Computed values

K2NiBr6 (Fm-3m)
functional: r2SCAN+U+rVV10
heat of formation: -1.01 eV atom⁻¹

La$_2$MgCoTe (P4/mmm, tetragonal)
functional: r2SCAN+rVV10
R at λ = 450 nm: 43 %
R at λ = 550 nm: 35 %
R at λ = 633 nm: 37 %
R at λ = 650 nm: 38 %